Computed values

Crystal & Symmetry & experiment & Theory & Remark & Result \\
\hline
ordered ZrI$_{1.5}$Br$_{0.5}$ & Pmn2$_1$ & - & r2SCAN+rVV10 & - & crystallographic density D$_x$ 5.78 g cm⁻³; formation energy with respect to competing phases 13 meV atom⁻¹; E$_{coh}$ per atom 4.12 eV/atom \\
CsNaLiSb & R3m & - & DFT-HSE06 & - & crystallographic density D$_x$ 3.074 g cm⁻³; mean nearest-neighbour (NN) spacing 3.149 Å; lattice parameter a 5.090 Å; length of lattice vector c 20.55 Å; mean bond length between the Sb site and its 6 nearest neighbours 3.011 Å \\
Fr3KPt2BiSb3 & Pm & - & r2SCAN+rVV10 & - & crystallographic density D$_x$ 7.20 g cm⁻³; formation energy with respect to competing phases 14 meV atom⁻¹ \\
amorphous Fe$_{68}$B$_{12}$Nb$_{12}$Co$_8$ & - & - & DFT-r2SCAN & a learned potential made the glass & mass density ρ$_m$ 7.76 g cm⁻³ \\
amorphous 34.5B$_2$O$_3$–33.6Al$_2$O$_3$–31.9SiO$_2$ (mol%) & - & - & r2SCAN+rVV10 & a learned potential made the glass & mass density ρ$_m$ 2.47 g cm⁻³ \\
Bi$_3$CuO$_5$ & P2$_1$/m & - & r2SCAN+U+rVV10 & - & crystallographic density D$_x$ 8.39 g cm⁻³; formation energy with respect to competing phases 103 meV atom⁻¹ \\
amorphous 36CaO–16.3Al$_2$O$_3$–25.6SiO$_2$–22.1GeO$_2$ (mol%) & - & - & r2SCAN+rVV10 & a learned potential made the glass & dens. 3.127 g cm⁻³; Young's modulus 74.160 GPa; ⟨CN_cation⟩ 4.738; mean bond length ⟨d⟩ 1.992 Å; E$_{form}$ -2.914 eV/atom \\
Hf$_2$TiO$_6$ & P-1 & - & DFT-r2SCAN & - & crystallographic density D$_x$ 7.02 g cm⁻³; formation energy with respect to competing phases 37 meV atom⁻¹; E$_{coh}$ per atom 7.43 eV/atom \\
amorphous Ge$_{40}$Sb$_{20}$Se$_{40}$ & - & - & r2SCAN+rVV10 & a learned potential made the glass & dens. 5.151 g cm⁻³; Young's modulus 33.901 GPa; average CN 3.053; mean bond length ⟨d⟩ 2.560 Å; E$_{form}$ -0.059 eV/atom \\
amorphous Hf54Si46 oxide & - & - & r2SCAN+rVV10 & a learned potential made the glass & dens. 5.881 g cm⁻³; Young's modulus 97.532 GPa; ⟨CN_cation⟩ 5.110; mean bond length ⟨d⟩ 1.927 Å; E$_{form}$ -3.324 eV/atom \\
amorphous 72SnO$_2$–28ZnO (mol%) & - & - & r2SCAN+rVV10 & a learned potential made the glass & dens. 6.425 g cm⁻³; Young's modulus 115.382 GPa; ⟨CN_cation⟩ 5.530; mean bond length ⟨d⟩ 2.054 Å; E$_{form}$ -1.711 eV/atom \\
α′-NaV$_2$O$_5$ & - & NaV2O5 (α', Pmn21): density = 3.42 g/cm³ (directly measured density) & DFT-r2SCAN & - & crystallographic density D$_x$ 3.50 g cm⁻³; formation energy with respect to competing phases -17 meV atom⁻¹; E$_{coh}$ per atom 5.65 eV/atom \\